Computed values

| crystal | symmetry | functional | clean-limit coherence length (r2SCAN) [nm] | r2SCAN London penetration depth λ$_L$ in the clean limit [nm] | r2SCAN-calculated λ × mean-squared phonon energy [meV²] | ω$_{log}$ (r2SCAN) [meV] | depairing current density J$_d$ of the defect-free crystal [MA/cm²] |
|---|---|---|---|---|---|---|---|
| Zr$_3$AlO | Cmcm, orthorhombic | r²SCAN | 897 | 65 | 276 | 20.7 | 2.67 |